compound	symmetry	method	adsorption energy E_ads of H at the HSE06 level [eV]	E_ads of CO (HSE06) [eV]	difference in adsorption energy (H minus CO) at the HSE06 level [eV]
Ti2AuB3 (0001) surface	P-3m1	the study of adsorption in HSE06 (starting from r2SCAN's structures)	0.24	-0.40	0.64